tetragonal ordered Sr0.8Ca0.2F2 [I4/m] | r²SCAN | rms displacement along one axis at 298 K (Sr): 0.081 Å | rms displacement along one axis at 298 K (Ca): 0.086 Å | rms displacement along one axis at 298 K (F): 0.100 Å
monoclinic ZrNF [P21/c] | AMSET without the carriers' screening of phonons (r2SCAN's bands fitted to HSE06's, with spin-orbit coupling) | share of polar phonons in the pure crystal's scattering of holes at 600 K: 94 % | ratio of the best axis's peak power factor with holes at 600 K by AMSET to the worst axis's at that doping: 289.6 | peak power factor with holes at 600 K by AMSET along the best axis: 22.9 μW/(cm K²) | conductivity with 10¹⁹ holes per cm³ at 600 K by AMSET: 9 S/cm | mobility with 10¹⁹ holes per cm³ at 600 K by AMSET: 6 cm²/(V s)
1T-TiSeS [P3m1] | r2SCAN+rVV10 | shear modulus: 26.6 GPa | Young's modulus: 65.0 GPa | Poisson ratio: 0.22 | density: 4.25 g/cm³ | hydrostatic bulk modulus: 32.3 GPa | universal anisotropy index: 3.1
rhombohedral Ir4BiAs3S4 [R3] | LDA (remark: doubtful: it includes the strain energy of another functional's geometry) | energy of mixing from IrBiS and IrAsS in the P213 structure: 55.44 meV/atom
I4/mmm MoSi2(110) on R-3 ZnTiO3(0001) | r2SCAN+rVV10 with HSE06 band edges (remark: this method failed a lab check: a barrier's change between two metals on one substrate) | electron barrier: 2.02 eV | hole barrier: 2.74 eV
monoclinic ordered Sc0.25In0.25Al0.5N [C2/m] | PET-OMat-S+D3(BJ) (machine-learned potential) | lowest optical phonon at the zone centre (negative if imaginary): 162.7 cm⁻¹
rhombohedral ordered Ga0.4Al0.6P0.6As0.4 [R3m], under biaxial strain of -0.5% in the (0001) plane | r²SCAN | lowest optical phonon at the zone centre (negative if imaginary): 53.50 cm⁻¹ | mean electronic relative permittivity: 8.582 | long-wavelength refractive index (mean over directions): 2.930
monoclinic Ba6BiI5 [C2/m] | r2SCAN+rVV10 | states at the Fermi level: 0.54 per eV per atom
tetragonal TaIr2Pd [P4/mmm] | r²SCAN | plasma frequency: 4.72 eV | rms Fermi velocity: 4.33 ×10⁵ m/s | resistivity times mean free path: 10.7 ×10⁻¹⁶ Ω m² | lowest plasma frequency: 4.47 eV | highest plasma frequency: 4.84 eV | resistivity times mean free path along best axis: 10.3 ×10⁻¹⁶ Ω m²
monoclinic PbSnCl4 [P21/c] | HSE06 | calculated least direct gap: 3.41 eV | calculated band gap with spin-orbit coupling: 2.63 eV | calculated least direct gap with spin-orbit coupling: 2.63 eV
hexagonal YCu2Al [P63/mmc] | r²SCAN | absorption of a small sphere in water (400 to 700 nm): 23 μm²/μm³ | absorption of a small sphere in water (700 to 1350 nm): 7.6 μm²/μm³
monoclinic In3SbS6 [P21/m], (101) face, top layer a half-occupied layer of Sb, then 3 S, from the bulk band edges | HSE06 | surface electron affinity: 3.79 eV